* tetragonal ordered Cd₀.₅Zn₀.₅S (P4̄m2): Stillinger-Weber (force field) cell volume per atom 22.2 Å3/atom
* tetragonal ordered Ta₀.₅Nb₀.₅W (P4/mmm): MACE-MPA-0 (machine-learned potential) compression modulus 284 GPa
* α-Sn (Fd-3m), +1% biaxial strain in the (001) plane: GFN1-xTB (tight binding) lowest zone-center optical phonon frequency (negative if imaginary) 209.9 cm-1
* monoclinic LiSi₆As₃ (Cc), temperature: 300, grain: 50: Boltzmann equation in r2SCAN directionally averaged lattice thermal conductivity κ_L at room temperature from the r2SCAN phonon BTE 14.84 W m-1 K-1, r2SCAN BTE phonon thermal conductivity κ_ph in the direction of poorest heat conduction at room temperature 11.32 W m-1 K-1, max-to-min anisotropy ratio of the phonon thermal conductivity at room temperature from r²SCAN BTE calculations 1.69, mean relative phonon linewidth at room temperature (BTE, r2SCAN) 0.5 %, coherence fraction κ_C/(κ_P + κ_C) at room temperature from r2SCAN BTE calculations 1 %, lattice contribution to the thermal conductivity κ_lat (300 K, 50 nm grains, r2SCAN) 4.2 W m-1 K-1
* UNTe (P4/nmm): GGA-PBE magnetization M 0.33 μ_B/atom
* MgSnO2 (R3m): r²SCAN cell volume per atom 15.4 Å3/atom
* cubic CeZrNi₄ (F4̄3m): revTPSS density of states within about 0.2 eV of the Fermi energy 1.461 states/eV per atom
* tetragonal Sr₂ScAsS₂ (I4/mmm): HSE cell volume per atom 24.9 Å3/atom
* GaAs, doped with 10^18.1 cm⁻³ Zn, grown at 750 °C with anion share 0.2 and 10^−2 bar of hydrogen, annealed at 500 °C: HSE (33% exact exchange) defect and phase energies in mass action (remark: in holes, at the solubility limit) log10 doping limit (cm⁻³) 19.42
* orthorhombic MnTe (Pnma): r2SCAN+rVV10 mass density 5.09 g/cc, cohesion energy 3.51 eV per atom [experiment: MnTe (P63/mmc): cohesive energy = 585 kJ/mol, or 3.03 eV per atom (heats of formation); MnTe (hexagonal, P63/mmc): density = 6 g/cm³ (298 K)]
* KAg2BaO4 (P4/mmm): r²SCAN mass density 5.90 g/cc, cohesion energy 3.62 eV per atom, density of states at the Fermi level 0.293 per eV per atom
* hexagonal SrBeSi (P6₃/mmc): phonons alone in r2SCAN, at 300 K r2SCAN electron mean free path at room temperature 11.2 nm
* rhombohedral Ti₇C₄O₆ (R3̄m): r2SCAN+rVV10 rigidity modulus 53 GPa, tensile modulus 136 GPa
* rhombohedral Ta₉C₈O₂ (R3̄m): r2SCAN+rVV10 mass density 13.63 g/cc, cohesion energy 8.52 eV per atom, density of states at the Fermi level 0.284 per eV per atom
* orthorhombic RbNaTiTe₃ (Cmcm): r²SCAN ion-clamped dielectric constant 6.69
* tetragonal Pb₂SnS₃ (I4/mmm): GGA-PBEsol lowest zone-center optical phonon frequency (negative if imaginary) -45.45 cm-1
* Zr2TiTl (P4/mmm): r²SCAN maximum magnetic moment on an individual atom 1.62 μ_B, volume magnetization μ_0M 0.00 T, absolute DOS spin polarization at E_F 0.0 %, magnetic energy difference ΔE = E_other − E_FM (lowest-energy other order) -93 meV per magnetic atom
* hexagonal YRu₂ (P6₃/mmc), wavelength: 250, thickness: 10: PBE, for the best-conducting or the mean polarisation first plasmon energy E_p (best-conducting or mean polarisation) 9.53 eV
* Mn3F10 (P-1): r2SCAN+U theoretical E_g 0.61 eV
* tetragonal NdRu₂Rh₂B₄ (P4̄): r2SCAN+rVV10 mass density 8.82 g/cc, energy above the lowest-energy combination of other phases 10 meV/atom, density of states at the Fermi level 0.53 per eV per atom
* orthorhombic RuOsGe₃ (Pnc2): r2SCAN+rVV10 E_f -0.21 eV per atom
* CaHgO2 (R-3m): r2SCAN+rVV10 mass density 6.68 g/cc, energy above the lowest-energy combination of other phases -90 meV/atom, cohesion energy 4.12 eV per atom
* LiNiZnSb (F-43m): r²SCAN mass density 7.20 g/cc, energy above the lowest-energy combination of other phases 176 meV/atom, cohesion energy 2.80 eV per atom, density of states at the Fermi level 0.25 per eV per atom
* orthorhombic SrNbO₃F (Cmc2₁): GGA-PBEsol mass density 4.82 g/cc